Formula	Symmetry	System	Method	G-modulus [GPa]	Elastic modulus (E) [GPa]	expt.
Sc3IrC4	Immm	-	PBE	116.3	290	-
marcasite-type RuP2	Pnnm	-	r2SCAN	153	365	-
rubidium metaphosphate	P2_1/c	-	r2SCAN+rVV10	16	41	-
Zr2BeB3	P6/mmm	-	r2SCAN	202	457	-
ReMn5H3	P31m	-	PBE	165	389	-
TbCoSi2	Cmcm	-	PBE	82.6	203	-
LaRuRhAs2	I-4m2	-	r2SCAN	41	111	-
Hf3Pb	Pm-3m	-	r2SCAN	51	132	-
YWN3	Cc	-	r2SCAN	83	215	-
GdCo2B2	I4/mmm	-	PBE	101	244	-
Tl2HgGeSe4	I-42m	-	r2SCAN+rVV10	13	35	-
Tl3PbF5	P4/nmm	-	r2SCAN+rVV10	12	32	-
YNiF7	P312	-	r2SCAN+U	15.2	41.9	-
ZnBeS2	I-42d	-	r2SCAN	50	126	-
Nd2O2(SO4)	C2/c	-	r2SCAN+rVV10	51	134	-
MgCuBe	P4_122	-	r2SCAN	75	179	-
VMoN2	P63/mmc	-	r2SCAN	275.3	660	-
Sc3NiC4	Immm	-	PBE	121.2	295	-
Hg2UO4	R-3m	-	r2SCAN+rVV10	12.2	35.2	-
BaMgF4	Cmc21	-	r2SCAN+rVV10	36	90	shear modulus = 33.18 GPa (orthorhombic, 293 K, Hill average of measured single-crystal constants, ultrasonic pulse)
RhZnSi	Pnma	treated as non-magnetic	r2SCAN	57	153	-
Rb2CaSnPo4	I-42m	-	r2SCAN+rVV10	9	22	-
Zr3Ni2RhAl3	P-62m	-	r2SCAN	58	154	-
elpasolite Rb2NaBiF6	-	-	r2SCAN+rVV10	21	54	-